DFT results

[r2SCAN] Cu8Au4In in Pmm2: calculated band gap = 0.00 eV
[r2SCAN0] antifluorite Li2S in Fm-3m, no. 225: calculated band gap = 5.30 eV
[r2SCAN+rVV10] TlSnBr2F in P21/m, no. 11: calculated band gap = 2.84 eV
[SG4] Rh2B in Pnma, no. 62: calculated band gap = 0.00 eV